DFT results

With r²SCAN, we obtain for TiMo2Al (F-43m) (remark: metallic, and in good metals electrons carry most of the heat) an electronic thermal conductivity κe at 300 K estimated using the Wiedemann-Franz law of 10 W/m-K, a B/G of 4.25, a longitudinal acoustic velocity of 5.96 km s⁻¹, a transverse speed of sound of 2.52 km s⁻¹, a Debye sound velocity vD of 2.85 km s⁻¹, a Debye characteristic temperature of 341 K and a minimal lattice thermal conductivity (k_min) of 0.98 W/m-K. With r²SCAN, we obtain for Pt2Mo-type VNi2 (Immm) (at 300 K) (remark: metallic, and in good metals electrons carry most of the heat; the lattice part leaves out scattering by electrons, so may be too high) an electronic thermal conductivity κe at 300 K estimated using the Wiedemann-Franz law of 51 W/m-K, a κ_lat (a axis) of 38 W/m-K, a lattice thermal conductivity along the b axis of 29 W/m-K and a κL,c of 25 W/m-K.